Crystal, Space group, System, Theory, Remark, Result
Ni0.5Rh1.5Si, #62, random solid solution, r²SCAN, -, mixing energy per atom (ΔE_mix) 0.8 meV/atom; enthalpic interaction parameter 0.007 eV per shared site; crystallographic density D_x 9.28 g/cm³; excess volume relative to Vegard's law 1.2 %
AgAl3As2Se2, P-4m2, -, r²SCAN+SOC, -, "thermopower S (undoped, a direction, 900 K) -606 μV K⁻¹; c-axis Seebeck coefficient α_c (undoped, T = 900 K) -793 μV K⁻¹"
C15H16Cl4S2Sn, #15, -, r²SCAN+rVV10, -, Sn 5s orbital occupancy per atom 1.1; barycentre of the filled part of the Sn 5s band referenced to the valence band edge E_v -8.45 eV; Sn 5p orbital occupancy per atom 1.8; C 2p orbital occupancy per atom 3.1; H 1s orbital occupancy per atom 0.7; barycentre of the filled part of the H 1s band referenced to the valence band edge E_v -5.60 eV
MgCo4Ga3, #166, "(11-20) slab, thickness t = 6.1 Å", r²SCAN, doubtful, vacuum work function 4.31 eV